DFT results

Co5Ge3 [C2/c, #15] was studied in r2SCAN+DMFT at 600 K with a fixed double counting, where its magnetic ions' share of the states at the poorer edge of the gap by DMFT, taken as 0 if there is no gap or a wide band sets it equals 0.00 % and its electronic heat capacity coefficient by DMFT equals 25.6 mJ/(mol K²).

Within PBEsol+DMFT at 600 K with a fixed double counting, Ni4V4SbTe7 [Pm] (double counting: fixed, bands: pbesol, kelvin: 600) is found to have a magnetic ions' share of the states at the poorer edge of the gap by DMFT, taken as 0 if there is no gap or a wide band sets it of 0.00 % and an electronic heat capacity coefficient by DMFT of 56 mJ/(mol K²).

Within PBEsol+DMFT at 600 K with a fixed double counting, Zr2Fe3Si [P6_3/mmc, #194] (double counting: fixed, bands: pbesol, kelvin: 600) is found to have a magnetic ions' share of the states at the poorer edge of the gap by DMFT, taken as 0 if there is no gap or a wide band sets it of 0.00 % and an electronic heat capacity coefficient by DMFT of 96.0 mJ/(mol K²).

Within r2SCAN+DMFT at 600 K with a fixed double counting, Ti4TaB6 [Cmmm, #65] is found to have a magnetic ions' share of the states at the poorer edge of the gap by DMFT, taken as 0 if there is no gap or a wide band sets it of 0.00 % and an electronic heat capacity coefficient by DMFT of 11.7 mJ/(mol K²).

Within PBEsol+DMFT at 600 K with a fixed double counting, cementite-type Pd3Si is found to have a magnetic ions' share of the states at the poorer edge of the gap by DMFT, taken as 0 if there is no gap or a wide band sets it of 0.00 % and an electronic heat capacity coefficient by DMFT of 1.528 mJ/(mol K²).

Within PBEsol+DMFT at 600 K with a fixed double counting, Ti3PbC [Cmcm, #63] is found to have a magnetic ions' share of the states at the poorer edge of the gap by DMFT, taken as 0 if there is no gap or a wide band sets it of 0.00 % and an electronic heat capacity coefficient by DMFT of 8.65 mJ/(mol K²).

Gd2CoSn4 [Amm2, #38] was studied in r2SCAN+DMFT at 600 K with a fixed double counting, where its magnetic ions' share of the states at the poorer edge of the gap by DMFT, taken as 0 if there is no gap or a wide band sets it equals 0.00 % and its electronic heat capacity coefficient by DMFT equals 9.73 mJ/(mol K²).

Within PBEsol+DMFT at 600 K with a fixed double counting, Sc3Fe7B2 [R-3m, #166] is found to have a magnetic ions' share of the states at the poorer edge of the gap by DMFT, taken as 0 if there is no gap or a wide band sets it of 0.00 % and an electronic heat capacity coefficient by DMFT of 130 mJ/(mol K²).